First-principles data

With r²SCAN+rVV10, against HSE06's band edges, we obtain for H_{i} in Al2Cu2HgTe5 [C2221] a defect donor level below the conduction band edge of 1.11 eV, an acceptor CTL w.r.t. VBM of 0.50 eV, a trap depth of the deepest defect level, relative to the nearest band edge of 0.50 eV and a defect formation energy of interstitial hydrogen in the +1 charge state for EF at the top of the valence band of 1.28 eV.